- CaTeF₆ (C2/m): r2SCAN shifted to the HSE06 gap long-wavelength refractive index 1.52, high-frequency dielectric constant 2.32, index of refraction at 589 nm 1.55, long-wavelength refractive-index anisotropy 0.001, birefringence at 589 nm 0.001, Abbe number 30
- CsNaAsH (P3m1): r2SCAN+rVV10 shifted to the HSE06 gap long-wavelength refractive index 2.15, high-frequency dielectric constant 4.64, index of refraction at 589 nm 2.44, long-wavelength refractive-index anisotropy 0.082, birefringence at 589 nm 0.245, direct-transition absorption onset at α = 1 × 10⁴ cm⁻¹ 1.89 eV
- PbCH₅SBr₃ (Pm): r2SCAN shifted to the HSE06 gap long-wavelength refractive index 2.08, high-frequency dielectric constant 4.32, index of refraction at 589 nm 2.24, long-wavelength refractive-index anisotropy 0.103, birefringence at 589 nm 0.132, direct-transition absorption onset at α = 1 × 10⁴ cm⁻¹ 2.57 eV
- Cu₂TcBr₆ (R3̄): r2SCAN+rVV10 shifted to the HSE06 gap long-wavelength refractive index 2.62, high-frequency dielectric constant 6.86, index of refraction at 589 nm 2.78, long-wavelength refractive-index anisotropy 0.373, birefringence at 589 nm 0.968, direct-transition absorption onset at α = 1 × 10⁴ cm⁻¹ 1.71 eV
- BaPtSeO₆ (P312): r2SCAN shifted to the HSE06 gap long-wavelength refractive index 2.05, high-frequency dielectric constant 4.22, index of refraction at 589 nm 2.12, long-wavelength refractive-index anisotropy 0.173, birefringence at 589 nm 0.203, Abbe number 23
- GdVO₃ (P1̄): r2SCAN+U shifted to the HSE06 gap long-wavelength refractive index 2.10, high-frequency dielectric constant 4.40, index of refraction at 589 nm 2.16, long-wavelength refractive-index anisotropy 0.103, birefringence at 589 nm 0.128, Abbe number 19
- NaMn5Cl12 (C2/m): r2SCAN+U+rVV10 shifted to the HSE06 gap long-wavelength refractive index 2.40, high-frequency dielectric constant 5.75, index of refraction at 589 nm 1.79, long-wavelength refractive-index anisotropy 1.112, birefringence at 589 nm 0.396, direct-transition absorption onset at α = 1 × 10⁴ cm⁻¹ 0.59 eV
- Na₆InBr₈ (Fm3̄m): r2SCAN+rVV10 shifted to the HSE06 gap long-wavelength refractive index 2.05, high-frequency dielectric constant 4.20, index of refraction at 589 nm 1.78, direct-transition absorption onset at α = 1 × 10⁴ cm⁻¹ 1.00 eV, calculated offset of the absorption onset above the band gap 0.37 eV, direct-transition absorption onset at α = 10 × 10⁴ cm⁻¹ 1.00 eV